selenium dioxide (P4<sub>1</sub>2<sub>1</sub>2); MS-B86bl; conventional cell volume 201.7 Å³; number of atoms in the cell 12